Ir2Pb2O7 (Fd-3m) was studied in r2SCAN meta-GGA, where its nearest neighbours (Ir–O) equals 1.99 Å and its nearest neighbours (Pb–O) equals 2.22 Å.
Within r2SCAN meta-GGA, ZnCrHf2 (P4/mmm) is found to have a nearest neighbours (Hf–Cr) of 2.82 Å and a nearest neighbours (Hf–Zn) of 2.86 Å.
Within r2SCAN meta-GGA, W4VNb3 (P4/mmm) is found to have a nearest neighbours (V–W) of 2.71 Å and a nearest neighbours (Nb–W) of 2.78 Å.
Cu5Pd5Sr2 (Pmmm) was studied in r2SCAN meta-GGA, where its nearest neighbours (Cu–Cu) equals 2.46 Å, its nearest neighbours (Pd–Cu) equals 2.54 Å and its nearest neighbours (Sr–Cu) equals 3.05 Å.
Zn5CoHf6 (Immm) was studied in r2SCAN meta-GGA, where its nearest neighbours (Hf–Co) equals 2.78 Å and its nearest neighbours (Hf–Zn) equals 2.81 Å.
NASICON Zr2Na4Si3O12 was studied in r2SCAN meta-GGA, where its nearest neighbours (Si–O) equals 1.63 Å, its nearest neighbours (Zr–O) equals 2.04 Å and its nearest neighbours (Na–O) equals 2.44 Å.
Within r2SCAN+rVV10, C9H6S2 (P-1) is found to have a nearest neighbours (C–H) of 1.08 Å, a nearest neighbours (C–C) of 1.36 Å and a nearest neighbours (C–S) of 1.67 Å.
ScGa2Br5 (C2/c) was studied in r2SCAN+rVV10, where its nearest neighbours (Sc–Br) equals 2.59 Å and its nearest neighbours (Ga–Br) equals 2.80 Å.
Within r2SCAN+rVV10, Ca6Sb3P (P21/c) is found to have a nearest neighbours (Ca–P) of 2.80 Å and a nearest neighbours (Ca–Sb) of 3.03 Å.
Within r2SCAN meta-GGA, HfLi2TeO6 (R3) is found to have a nearest neighbours (Te–O) of 1.91 Å, a nearest neighbours (Li–O) of 1.99 Å and a nearest neighbours (Hf–O) of 2.04 Å.
Within r2SCAN+U, PuK3Rb2O6 (C2/m) is found to have a nearest neighbours (Pu–O) of 2.00 Å, a nearest neighbours (K–O) of 2.65 Å and a nearest neighbours (Rb–O) of 2.82 Å.
Within r2SCAN meta-GGA, Bi3CaO6 (R-3) is found to have a nearest neighbours (Bi–O) of 2.19 Å and a nearest neighbours (Ca–O) of 2.34 Å.
Zn3Ni4Mg (P4/mmm) was studied in r2SCAN meta-GGA, where its nearest neighbours (Ni–Zn) equals 2.47 Å and its nearest neighbours (Mg–Ni) equals 2.55 Å.
Within r2SCAN+rVV10, LiK2AsI6 (R-3) is found to have a nearest neighbours (As–I) of 2.87 Å, a nearest neighbours (Li–I) of 2.97 Å and a nearest neighbours (K–I) of 3.45 Å.
Within r2SCAN meta-GGA, Au6AgY (C2/m) is found to have a nearest neighbours (Ag–Au) of 2.86 Å, a nearest neighbours (Au–Au) of 2.91 Å and a nearest neighbours (Y–Au) of 2.98 Å.
CsRbWF6 (P-31c) was studied in r2SCAN+U, where its nearest neighbours (W–F) equals 1.98 Å, its nearest neighbours (Rb–F) equals 2.81 Å and its nearest neighbours (Cs–F) equals 3.01 Å.
Within r2SCAN meta-GGA, Zn4LaCa3 (P4/mmm) is found to have a nearest neighbours (Ca–Zn) of 3.18 Å and a nearest neighbours (La–Zn) of 3.18 Å.
Within r2SCAN meta-GGA, cubic tungsten trioxide is found to have a nearest neighbours (W–O) of 1.90 Å.
Within r2SCAN meta-GGA, KPdPaS3 (Cmcm) is found to have a nearest neighbours (Pd–S) of 2.41 Å, a nearest neighbours (Pa–S) of 2.70 Å and a nearest neighbours (K–S) of 3.21 Å.
Within r2SCAN+rVV10, CdMgSeS (R3m) is found to have a nearest neighbours (Mg–S) of 2.49 Å, a nearest neighbours (Cd–S) of 2.54 Å and a nearest neighbours (Mg–Se) of 2.57 Å.
KAsSeO6 (P312) was studied in r2SCAN meta-GGA, where its nearest neighbours (Se–O) equals 1.81 Å, its nearest neighbours (As–O) equals 1.84 Å and its nearest neighbours (K–O) equals 2.72 Å.
InNi6Cr (P4/mmm) was studied in r2SCAN meta-GGA, where its nearest neighbours (Cr–Ni) equals 2.47 Å, its nearest neighbours (Ni–Ni) equals 2.47 Å and its nearest neighbours (Ni–In) equals 2.55 Å.
Within r2SCAN meta-GGA, TiRuRhAl (F-43m) is found to have a nearest neighbours (Ru–Al) of 2.62 Å and a nearest neighbours (Ti–Rh) of 2.62 Å.
Within r2SCAN+rVV10, PuAgCsCl5 (C2/c) is found to have a nearest neighbours (Ag–Cl) of 2.58 Å, a nearest neighbours (Pu–Cl) of 2.70 Å and a nearest neighbours (Cs–Cl) of 3.39 Å.
CrAl2La3O9 (P-3m1) was studied in r2SCAN+U, where its nearest neighbours (Al–O) equals 1.88 Å, its nearest neighbours (Cr–O) equals 1.95 Å and its nearest neighbours (La–O) equals 2.69 Å.
Within r2SCAN meta-GGA, Au5Ag2Cu4 (C2/m) is found to have a nearest neighbours (Cu–Au) of 2.65 Å, a nearest neighbours (Cu–Cu) of 2.68 Å and a nearest neighbours (Cu–Ag) of 2.69 Å.
Within r2SCAN+rVV10, MgTl3Li3Cl8 (R-3m) is found to have a nearest neighbours (Mg–Cl) of 2.52 Å, a nearest neighbours (Li–Cl) of 2.57 Å and a nearest neighbours (Tl–Cl) of 3.14 Å.
ThSF2 (Pmmn) was studied in r2SCAN meta-GGA, where its nearest neighbours (F–F) equals 2.44 Å, its nearest neighbours (Th–F) equals 2.45 Å and its nearest neighbours (Th–S) equals 2.90 Å.
InCo4Mg (F-43m) was studied in r2SCAN meta-GGA, where its nearest neighbours (Co–Co) equals 2.43 Å, its nearest neighbours (Co–In) equals 2.86 Å and its nearest neighbours (Mg–Co) equals 2.86 Å.
IrRh2Fe (Cmmm) was studied in r2SCAN meta-GGA, where its nearest neighbours (Fe–Rh) equals 2.67 Å and its nearest neighbours (Rh–Ir) equals 2.67 Å.
Within r2SCAN meta-GGA, Ga5FeTi (P4/mmm) is found to have a nearest neighbours (Fe–Ga) of 2.42 Å, a nearest neighbours (Ga–Ga) of 2.70 Å and a nearest neighbours (Ti–Ga) of 2.80 Å.
Ni3VNb (Cmcm) was studied in r2SCAN meta-GGA, where its nearest neighbours (V–Ni) equals 2.35 Å, its nearest neighbours (Ni–Ni) equals 2.43 Å and its nearest neighbours (Nb–Ni) equals 2.47 Å.